Computed values

[r2SCAN] Ba3GeO in R-3c, No. 167: unit cell volume (hexagonal axes) = 929.1 Å³, number of formula units Z = 6
[PBE] Co3IrSi4 in Pm, No. 6: unit cell volume (8 atoms) = 98.73 Å³
[revTPSS] anatase-type tin dioxide in I41/amd, No. 141: unit cell volume = 166.9 Å³, number of formula units Z = 4, volume per atom = 13.91 Å³
[rev-vdW-DF2] MoTiSTe3 in P3m1, No. 156: unit cell volume (Z = 1) = 145.6 Å³
[r2SCAN] Mn2K2SbP in P4mm, No. 99: unit cell volume = 156.5 Å³, number of atoms in the cell = 6
[r2SCAN+rVV10] RuMn3TiP4 in Pnma, No. 62: unit cell volume (36 atoms) = 514.4 Å³
[PBE] NbPSe in Immm, No. 71: unit cell volume = 211.8 Å³, number of atoms in the cell = 12
[Stillinger-Weber (force field)] ZnHgTe2 in Pmn21, No. 31: unit cell volume = 247.3 Å³, number of atoms in the cell = 8, volume per atom = 30.91 Å³
[vdW-DF3-opt1] In2PAs in P3m1, No. 156: unit cell volume = 324.7 Å³, number of formula units Z = 3, volume per atom = 27.06 Å³
[revTPSS] SnFe4Ti2C in P4/mmm, No. 123: unit cell volume (Z = 1) = 92.27 Å³
[r2SCAN] Ni3MgB2 in P6222, No. 180: unit cell volume (18 atoms) = 176.6 Å³
[r2SCAN] ThFr2F7 in C2/c, No. 15: unit cell volume = 805.6 Å³, number of atoms in the cell = 40